DFT results

Crystal, Space group, Method, Theoretical VBM-to-CBM gap of the insulating spin channel [eV]
Co2MnS4, Imma, r2SCAN, 0.61
Cu2MnInSe4, I-42m, r2SCAN, 1.33